Simulation summary

When ScNb2Pd9 in I4/mmm, #139 is calculated with r2SCAN meta-GGA, the energy above hull is 32 meV/atom, the cohesive energy is 5.05 eV/atom, the states at Fermi level is 0.33 per eV per atom, the unenhanced Sommerfeld coefficient is 9.2 mJ/(mol K²) and the density is 10.62 g/cm³.
We ran r2SCAN meta-GGA on HfFeAl in Amm2 and found that its energy above hull is 9 meV/atom, its cohesive energy is 5.26 eV/atom, its states at Fermi level is 0.56 per eV per atom, its unenhanced Sommerfeld coefficient is 3.99 mJ/(mol K²), its density is 9.24 g/cm³ and its formation energy with spin-orbit coupling is -0.395 eV/atom.
We ran r2SCAN meta-GGA on Cu7Ag in P4/mmm, #123 and found that its energy above hull is 57 meV/atom, its cohesive energy is 3.71 eV/atom, its states at Fermi level is 0.31 per eV per atom, its unenhanced Sommerfeld coefficient is 5.76 mJ/(mol K²) and its density is 9.41 g/cm³.
We ran r2SCAN meta-GGA on MnRh7 in Fm-3m, #225 and found that its energy above hull is 0.0 meV/atom, its cohesive energy is 5.29 eV/atom, its states at Fermi level is 1.06 per eV per atom, its unenhanced Sommerfeld coefficient is 20.08 mJ/(mol K²) and its density is 11.72 g/cm³.